First-principles data

At the PBEsol level, Cs3Rb3Au2Br4 (C2/m) shows a B0 of 12 GPa.